Simulation summary

crystal	symmetry	functional	result
rhombohedral InGa₃Al₄N₈	R3m	MACE-MPA-0+D3(BJ) (machine-learned potential)	volume of the unit cell (hexagonal axes, 48 atoms) 546.0 Å³; volume per atom 11.37 Å³
AgCuAl2	P-6m2	PBEsol	volume of the unit cell 59.02 Å³; number of formula units Z 1
monoclinic W₃S₅Te	Cm	PET-MAD-S 1.6+D3(BJ) (machine-learned potential)	cell volume (18 atoms) 348.3 Å³; volume per atom 19.35 Å³
monoclinic CuO	C2/m	r2SCAN+U	unit cell volume 78.40 Å³; number of formula units Z 4